| Formula | Method | Remark | Vibrational entropy S<sub>vib</sub> at 300 K [k_B per atom] | Zero-point energy [meV/atom] |
|---|---|---|---|---|
| amorphous Fe69Cr21Nb10 | r2SCAN meta-GGA | a learned potential made the glass; some cells are partly ordered | 3.68 | 35.0 |